First-principles data

Task: estimate the HSE06 result for Cs6CaCl8 [R-3].
Answer: computed band gap Eg 6.2 eV

Task: estimate the r2SCAN result for InMoO4F [C2/m].
Answer: computed direct band gap 4.49 eV